Within DFT-PBEsol, LaAlAs₂O₆ (R-3, No. 148) is found to have a unit-cell volume (hexagonal axes) of 373.9 Å³ and a number of formula units Z of 3. ordered Zr₀.₅Ti₀.₅Si (Pmn2₁, No. 31) was studied in DFT-r2SCAN, where its volume of the unit cell (8 atoms) equals 129.8 Å³. Mo₃ReS₈ (Imm2, No. 44) was studied in DFT (LDA), where its conventional cell volume (Z = 2) equals 399.8 Å³ and its volume per atom equals 16.66 Å³. Within DFT-r2SCAN, MoW₆Al (R-3m, No. 166) is found to have a cell volume (hexagonal axes, 24 atoms) of 376.8 Å³. Within DFT-r2SCAN, A15 V₃Ir is found to have a unit-cell volume (Z = 2) of 107.6 Å³. Within DFT-r2SCAN, BaSn2O3 (C2/c) is found to have a cell volume (Z = 4) of 502.0 Å³. Ti₂TaZn (P4/mmm, No. 123) was studied in DFT-PBEsol, where its cell volume equals 64.15 Å³ and its number of formula units Z equals 1. LiSr2IrO6 (P1) was studied in DFT-r2SCAN, where its cell volume equals 141.7 Å³ and its number of formula units Z equals 1. Within PET-OMAD-S (machine-learned potential), K4I3F (Pm-3m) is found to have a volume of the conventional unit cell of 311.8 Å³ and a number of atoms in the cell of 8. Within PBE+D4, Al₄TeSeS₂ (R3m, No. 160) is found to have a unit cell volume (hexagonal axes) of 577.1 Å³ and a number of atoms in the cell of 24. Hf₁₅TaGe₁₆ (Cm, No. 8) was studied in DFT-r2SCAN, where its unit cell volume equals 1154 Å³, its number of formula units Z equals 2 and its volume per atom equals 18.03 Å³. Within Stillinger-Weber (force field), CdHg5Se3Te3 (P3m1) is found to have a cell volume of 370.6 Å³ and a number of formula units Z of 1.